First-principles data

Crystal; Space group; Functional; Unit cell volume (Z = 4) [Å³]
InBiBa2Se5; Cmc21; RPBE; 1192